compound & symmetry & method & solar absorptance of an opaque sample [%] & light transmittance τ$_v$ of a 10 nm layer [%] & energy width ΔE of the hyperbolic window [eV] & mean ε2 over 800–2500 nm (interband only, no Drude term) \\
\hline
Y$_2$CmN$_3$ & P-3m1 & r2SCAN & 72 & 57 & 0.00 & 6.2 \\
Fr$_3$P & P6$_3$/mmc & r2SCAN+rVV10 & 73 & 55 & 0.00 & 5.1 \\
Ta$_2$PdSe$_2$S$_4$ & C2/m & r2SCAN+rVV10 & 65 & 43 & 0.00 & 6.6 \\
SiTe & P-3m1 & r2SCAN+rVV10 & 49 & 16 & 0.00 & 18 \\
Y$_2$Sc$_2$Sn$_2$C & I4/mmm & r2SCAN & 53 & 26 & 0.00 & 19 \\
Bi4Se2S & R-3m & r2SCAN+rVV10 & 51 & 22 & 0.00 & 19 \\
Ag$_2$Te & Pmmn & r2SCAN & 62 & 35 & 0.00 & 4.7 \\